{"compound": "VCr₂B₄", "space_group": "Immm", "method": "r²SCAN", "cell volume V [Å³]": 112.3, "number of atoms in the cell": 14}